First-principles data

* WSnO4 [Pnna]: HSE06 distance from Sn to its farthest first-shell neighbor 2.381 Å